Calculated properties

We ran r²SCAN on the (10-10) surface of V9GaSn2 [P-3c1] and found that its surface energy is 1.79 J/m². We ran r²SCAN on the Ti4BeN2(023) surface [#63] and found that its surface energy is 2.40 J/m². When the CsBiSiS4(101) surface [#14] is calculated with r2SCAN+rVV10, the surface energy is 0.30 J/m². We ran r2SCAN+rVV10 on the (101) surface of MgIn [P4/mmm] and found that its surface energy is 0.65 J/m². We ran r²SCAN on the dititanium trisulfide(10-1) surface [#12] (terminated by Ti2S3 over Ti2S3) and found that its surface energy is 0.47 J/m². When the Ba5Si2N6(010) surface [#19] (terminated by Ba over Ba, N and N) is calculated with r²SCAN (remark: The ionisation energy lies outside the usual range, so it may be wrong), the surface energy is 0.70 J/m². When the double perovskite Sr2NdBiO6(10-1) surface is calculated with r²SCAN, the surface energy is 1.07 J/m². We ran r²SCAN on the (001) surface of WMoO6 [P21/c] and found that its surface energy is 0.35 J/m². We ran r2SCAN+rVV10 on the (10-13) surface of La3Te2S [P-3m1] and found that its surface energy is 0.83 J/m². When the YSeS(100) surface [#14] is calculated with r²SCAN, the surface energy is 0.45 J/m². We ran r2SCAN+rVV10 on the ordered InAs0.5P0.5(100) surface [#115] and found that its surface energy is 0.76 J/m². We ran GGA-PBEsol on the (001) surface of Hf2BeB [Amm2] and found that its surface energy is 1.86 J/m². When the CaMnBeP2(102) surface [#129] is calculated with r²SCAN, the surface energy is 0.60 J/m². We ran r²SCAN on the Mg2AgB3(010) surface [#63] and found that its surface energy is 1.22 J/m². We ran r²SCAN on the Nb3Ni(221) surface [#223] (NSP calculation) and found that its surface energy is 2.54 J/m². We ran r²SCAN on the Sr2Cu2HfS5(20-1) surface [#12] (terminated by a half layer of HfS2 over Cu) and found that its surface energy is 0.69 J/m². We ran r²SCAN on the Ca2Cu2Al3(20-1) surface [#12] (terminated by a half layer of Ca over Al) and found that its surface energy is 0.97 J/m². We ran r²SCAN on the SrOs3RhB4(112) surface [#82] and found that its surface energy is 1.93 J/m². When the Mn3CoSi4(11-23) surface [#146] is calculated with r²SCAN, the surface energy is 1.82 J/m². When the Nb6AlSb(111) surface [#200] is calculated with r²SCAN, the surface energy is 2.00 J/m². When the ordered Mg0.5Zn0.5Ag(111) surface [#225] (terminated by a half layer of Mg over Ag) is calculated with r²SCAN, the surface energy is 1.17 J/m². When the AgCdAlTe3(110) surface [#122] is calculated with r2SCAN+rVV10, the surface energy is 0.41 J/m². We ran r²SCAN on the barium aluminum pentafluoride(110) surface [#19] (terminated by a half layer of F over F) and found that its surface energy is 0.41 J/m². When the Na4AgF5(010) surface [#71] is calculated with r²SCAN, the surface energy is 0.33 J/m². When the (100) surface of TaMoSi [Pnma] (10.2 Å film) is calculated with SevenNet-l3i5 (machine-learned potential), the surface energy is 2.87 J/m². When the Y3ScAg2(110) surface [#123] (7.5 Å thick) is calculated with GGA-PBEsol, the surface energy is 1.10 J/m². We ran r²SCAN on the MnPd(10-1) surface [#14] and found that its surface energy is 1.50 J/m². When the TiCuSb(001) surface [#139] (20.1 Å thick) is calculated with r²SCAN, the surface energy is 0.80 J/m². When the dithallium oxide(10-13) surface [#164] is calculated with r2SCAN+rVV10, the surface energy is 0.36 J/m². We ran r2SCAN+U on the Cu2CdO4(114) surface [#141] (remark: may be polar) and found that its surface energy is 1.03 J/m². When the La6CoHg2(031) surface [#38] (NSP calculation) is calculated with r²SCAN, the surface energy is 0.78 J/m². When the BaSr2O3(103) surface [#70] is calculated with r²SCAN, the surface energy is 0.51 J/m².